compound; symmetry; method; result
monoclinic Cu2CdSnSe3S; Cm; DFT-HSE06; "unit cell volume 383.5 Å³; number of atoms in the cell 16"
trigonal Fe3Al2Si; P-3m1; DFT-PBEsol; unit cell volume (6 atoms) 65.72 Å³
monoclinic Hf2VC3; C2/m; DFT-PBE; unit cell volume (12 atoms) 136.0 Å³
rhombohedral KErIn2Br6; R3; r2SCAN+rVV10; "unit cell volume (hexagonal axes, Z = 3) 1059 Å³; volume per atom 35.30 Å³"
Rh4Ni; C2/m; PET-OMat-S (machine-learned potential); "unit cell volume (Z = 2) 135.0 Å³; volume per atom 13.50 Å³"
rhombohedral Zn3HgS2Se2; R3m; Stillinger-Weber (force field); "unit cell volume (hexagonal axes) 544.2 Å³; number of atoms in the cell 24"
monoclinic SrAsH; P21/m; DFT-PBEsol; unit cell volume (Z = 2) 128.2 Å³
MgHg3S2Se2; Amm2; SevenNet-0 (machine-learned potential); "unit cell volume (16 atoms) 447.6 Å³; volume per atom 27.97 Å³"